Computed values

With r2SCAN, we obtain for KLi6SbO6 in R-3m a mean electron effective mass of 0.53 m_e.
With EAM (force field), we obtain for Pd₈Cu₃ in No. 12 (remark: without LO-TO splitting) a highest zone-center phonon frequency of 218 cm-1.
With r²SCAN+rVV10, we obtain for Cs₃GaSe₃ in No. 12 an energy above hull of 8 meV/atom, a cohesive energy of 3.23 eV/atom and a density of 4.40 g/cm³.
With r2SCAN, we obtain for BaMn2AsP in I4mm a distance to the next valence band of its spin of 0.05 eV.
Calculations on SrY₅In₆ in No. 71 with r2SCAN yield a field gradient Vzz (Sr) of 1.32 ×10²¹ V/m², a field gradient's asymmetry (Sr) of 0.56, a quadrupole coupling size (Sr) of 9.72 MHz and a highest NQR line (Sr) of 1.58 MHz.
Calculations on La₄Ni₃Pt in No. 25 with r2SCAN yield a shear modulus of 14.8 GPa, a Young's modulus of 41.2 GPa, a Poisson ratio of 0.39, a density of 8.21 g/cm³, a hydrostatic bulk modulus of 62.3 GPa and a universal anisotropy index of 1.7.
Calculations on ordered K₁.₅Na₀.₅NpO₃ in No. 15 with r²SCAN+U yield an energy above hull of 0.0 meV/atom and a density of 5.90 g/cm³.
With r²SCAN+D4+SOC, we obtain for Cd₃In₃Bi₃SeS₂ in No. 8 (remark: doubtful: it includes the strain energy of another functional's geometry) a formation energy of -0.35 eV/atom.